Crystal; Symmetry; System; Theory; Formation energy for E_F in the middle of the band gap [eV]
LiBeP; P4/nmm; P vacancy, in the growth that favours it most; r2SCAN with HSE06 band edges; 1.50